First-principles data

We ran DFT-r2SCAN on Li3Al2 in R-3m and found that its mass per unit volume is 1.54 g/cc, its decomposition energy ΔEd (compound minus competing phases) is -8 meV/atom, its cohesive energy Ec is 2.58 eV per atom and its density of states at the Fermi level is 0.18 per eV per atom.
When Ti3WN4 in I-43m is calculated with DFT-r2SCAN, the mass per unit volume is 8.23 g/cc, the cohesive energy Ec is 6.63 eV per atom and the density of states at the Fermi level is 0.07 per eV per atom.
We ran rev-vdW-DF2 on CdSbAs in R3m and found that its mass per unit volume is 6.73 g/cc, its decomposition energy ΔEd (compound minus competing phases) is 143 meV/atom and its density of states at the Fermi level is 0.44 per eV per atom.
We ran DFT-r2SCAN on RbAgIn in P2_1/m and found that its mass per unit volume is 4.90 g/cc, its decomposition energy ΔEd (compound minus competing phases) is 36 meV/atom, its cohesive energy Ec is 2.12 eV per atom and its density of states at the Fermi level is 0.30 per eV per atom.
We ran DFT-r2SCAN on LaMnO3 in Imma and found that its mass per unit volume is 6.704 g/cc, its nearest-neighbor distance averaged over all atoms is 2.071 Å, its length of lattice vector a is 5.504 Å, its length of lattice vector b is 7.808 Å, its lattice parameter c is 5.576 Å and its mean bond length between the Mn site and its 6 nearest neighbours is 1.989 Å. Experiment gives LaMnO3 (orthorhombic perovskite, Pnma) a density of 6.57 g/cm³ (0.02% Mn4+, from lattice constants).
We ran r2SCAN+rVV10 on Ac4TeSeS4 in Pmma and found that its mass per unit volume is 6.37 g/cc, its decomposition energy ΔEd (compound minus competing phases) is 62 meV/atom and its cohesive energy Ec is 5.67 eV per atom.
We ran r2SCAN+rVV10 on RbTbO2 in R-3m and found that its mass per unit volume is 6.71 g/cc and its decomposition energy ΔEd (compound minus competing phases) is -128 meV/atom.
When SrSn2P2 in R-3m is calculated with DFT-r2SCAN, the mass per unit volume is 4.91 g/cc, the decomposition energy ΔEd (compound minus competing phases) is -9 meV/atom, the cohesive energy Ec is 3.62 eV per atom and the density of states at the Fermi level is 0.02 per eV per atom.
We ran r2SCAN+D3(BJ) on VPtSSe3 in Pm and found that its mass per unit volume is 7.041 g/cc, its nearest-neighbor distance averaged over all atoms is 2.396 Å, its length of lattice vector a is 5.787 Å, its length of lattice vector b is 3.572 Å, its lattice parameter c is 5.876 Å and its conventional unit cell angle β is 90.25 °.
We ran DFT-r2SCAN on In6Al2N5As3 in Cm and found that its mass per unit volume is 5.991 g/cc, its nearest-neighbor distance averaged over all atoms is 2.178 Å, its length of lattice vector a is 12.47 Å, its length of lattice vector b is 3.625 Å, its lattice parameter c is 13.01 Å and its conventional unit cell angle β is 102.1 °.
We ran r2SCAN+rVV10 on amorphous Ti77Hf23 oxide (remark: a learned potential made the glass) and found that its dens. is 5.36 g/cc.
We ran optB86b-vdW on Sn2S in Cmcm and found that its mass per unit volume is 4.96 g/cc, its decomposition energy ΔEd (compound minus competing phases) is 258 meV/atom and its density of states at the Fermi level is 0.31 per eV per atom.
When KAg2TaS4 in Ama2 is calculated with DFT-r2SCAN, the mass per unit volume is 4.14 g/cc, the decomposition energy ΔEd (compound minus competing phases) is 18 meV/atom and the cohesive energy Ec is 4.18 eV per atom.
When Fe7Co2Al3 in Cm is calculated with DFT-PBEsol, the mass per unit volume is 7.253 g/cc, the nearest-neighbor distance averaged over all atoms is 2.418 Å, the length of lattice vector a is 13.24 Å, the length of lattice vector b is 3.989 Å, the lattice parameter c is 5.653 Å and the conventional unit cell angle β is 115.2 °.
We ran DFT-r2SCAN on CaGa2 in P63/mmc and found that its mass per unit volume is 4.74 g/cc, its decomposition energy ΔEd (compound minus competing phases) is -36 meV/atom, its cohesive energy Ec is 3.19 eV per atom and its density of states at the Fermi level is 0.09 per eV per atom.
When Ta0.76Co0.13W0.11 glass is calculated with DFT-r2SCAN (remark: a learned potential made the glass), the dens. is 15.9 g/cc.